At the PET-MAD-S 1.6 (machine-learned potential) level, Ta₃C₂P [P6₃/mmc] shows a conventional cell volume of 152.2 Å³ and a number of atoms in the cell of 12.
According to MACE-MPA-0 (a learned potential that was trained on PBE), at its own relaxed structure and not DFT's, cotunnite-type SrH₂ has a conventional cell volume of 182.2 Å³ and a number of formula units Z of 4.
According to HSE06, V₃Si [I4̄2m] has a conventional cell volume of 414.5 Å³ and a number of atoms in the cell of 32.
According to r²SCAN, K2GeH2 [P-1] has a conventional cell volume of 299.0 Å³ and a number of atoms in the cell of 10.